{"compound": "Pt2IrSe6", "space_group": "C2/m", "method": "r2SCAN+rVV10", "ρλ along the worst axis [×10⁻¹⁶ Ω m²]": 100}
{"compound": "BaMg6Au3", "space_group": "P21/m", "method": "r2SCAN", "ρλ along the worst axis [×10⁻¹⁶ Ω m²]": 36.6}
{"compound": "Sr2Pt4GeSi3", "space_group": "P-4m2", "method": "r2SCAN", "ρλ along the worst axis [×10⁻¹⁶ Ω m²]": 48.9}
{"compound": "Ba3Lu2TcO9", "space_group": "P-3m1", "method": "r2SCAN", "ρλ along the worst axis [×10⁻¹⁶ Ω m²]": 996, "current spin polarization [%]": 100}
{"compound": "Sr2GdIrO6", "space_group": "P21/c", "method": "r2SCAN", "ρλ along the worst axis [×10⁻¹⁶ Ω m²]": 50.7, "current spin polarization [%]": 100}
{"compound": "Y2Ru3Pt", "space_group": "R-3m", "method": "r2SCAN", "ρλ along the worst axis [×10⁻¹⁶ Ω m²]": 67.0}
{"compound": "Ca3RhC4", "space_group": "C2/m", "method": "r2SCAN", "ρλ along the worst axis [×10⁻¹⁶ Ω m²]": 72.0}
{"compound": "Hf2ZnN", "space_group": "P63/mmc", "method": "r2SCAN", "ρλ along the worst axis [×10⁻¹⁶ Ω m²]": 33.3}